AgPd$_{2}$Ca$_{2}$ in Immm, #71 was studied in r²SCAN, where its unit-cell volume equals 218.0 Å³ and its number of atoms in the cell equals 10.

Nb6C2ON3 in Cm was studied in r2SCAN+SOC, where its unit-cell volume (Z = 2) equals 281.0 Å³ and its volume per atom equals 11.71 Å³.

Ni$_{2}$CrV$_{3}$P$_{6}$O$_{24}$ in P1, #1 was studied in r2SCAN+U, where its unit-cell volume equals 422.6 Å³ and its number of atoms in the cell equals 36.

Within r2SCAN+rVV10, Be$_{2}$As$_{2}$O$_{7}$ in P1, #1 is found to have a unit-cell volume of 130.6 Å³, a number of atoms in the cell of 11 and a volume per atom of 11.87 Å³.

Zn$_{3}$Mg$_{4}$O$_{7}$ in R3m, #160 was studied in r²SCAN, where its unit-cell volume (hexagonal axes) equals 397.8 Å³, its number of atoms in the cell equals 42 and its volume per atom equals 9.471 Å³.

Within MACE-MPA-0 (machine-learned potential), Ni6InSn in P4/mmm is found to have a unit-cell volume of 103.8 Å³ and a number of formula units Z of 1.

Within HSE12s+SOC, Al$_{2}$CuNiCo in P3m1, #156 (remark: doubtful: this method may have relaxed the cell to another structure than the given one) is found to have a unit-cell volume of 68.45 Å³, a number of atoms in the cell of 5 and a volume per atom of 13.69 Å³.

GaSc3N4 in I4/mmm was studied in GGA-PBE, where its unit-cell volume equals 358.5 Å³ and its number of atoms in the cell equals 32.

NaK$_{3}$Cs$_{2}$H$_{4}$Br$_{2}$ in Amm2, #38 was studied in LDA, where its unit-cell volume equals 691.4 Å³ and its number of atoms in the cell equals 24.

monoclinic AlGaIn₄N₆ in #8 was studied in GFN1-xTB (tight binding), where its unit-cell volume equals 373.1 Å³ and its number of atoms in the cell equals 24.

Within PET-OMat-S+D3(BJ) (machine-learned potential), ZrHf$_{3}$S$_{4}$Se$_{4}$ in P3m1, #156 is found to have a unit-cell volume (12 atoms) of 275.9 Å³.

Within r²SCAN, AlMnSi in Pnma, #62 is found to have a unit-cell volume (12 atoms) of 142.0 Å³.

AlCuPd$_{2}$ in Fmmm, #69 was studied in r²SCAN, where its unit-cell volume (Z = 4) equals 217.2 Å³.

VTiBa$_{2}$O$_{6}$ in P4/mmm, #123 was studied in GGA-PBE, where its unit-cell volume (Z = 1) equals 127.1 Å³.

GaCa$_{3}$As$_{3}$ in Pnma, #62 was studied in r²SCAN, where its unit-cell volume (Z = 4) equals 687.4 Å³ and its volume per atom equals 24.55 Å³.

Within r²SCAN, La12Co5Ga in C2/m is found to have a unit-cell volume (36 atoms) of 993.2 Å³ and a volume per atom of 27.59 Å³.